crystal  space group  case  theory  remark  net moment [μB per atom]
Hf2TiCrN4  Pmm2, orthorhombic  -  DFT-PBEsol  doubtful: the k-mesh, or the interpolation on it, may be too coarse  0.24
HfIrCoIn  F-43m  -  HSEsol  -  0.25
FePd5Sb  P4/mmm, tetragonal  -0.75% [110] uniaxial strain  HSEsol  -  0.00
InMoO3  R3c, rhombohedral  -  r²SCAN+U  the magnetic order is undecided  0.60
Fe2Si3  P-3m1, trigonal  -  DFT (r2SCAN)  -  0.00
CaRuO5  P6_3/mmc, hexagonal  -  DFT (r2SCAN)  -  0.00
Ti3AsTe3  P6_3/m, hexagonal  -  r²SCAN+rVV10  -  0.15
La3MoO7  Pmn21  -  r²SCAN+U  -  0.09
Fe2As2O7  C2/m, monoclinic  -  TASK  -  0.73
CrZr2NbN4  I-4m2  spins alternating (110) planes  OFR2  -  0.00
Li2CaPuCl8  P-1  -  r²SCAN+rVV10  -  0.33
Cu6SnO8  Fm-3m  -  DFT (r2SCAN)  -  0.00
Ru3CoCu6Al2  Cm  +3% uniaxial strain along [010]  hybrid DFT (HSE06)  -  0.32
VCrIrAl  F-43m, cubic  -  DFT (r2SCAN)  -  0.25
Ag2TaV2Se6  C2/m, monoclinic  -  DFT (r2SCAN)  -  0.00
AgHgCd2InTeS4  P1  -  r²SCAN+rVV10  -  0.00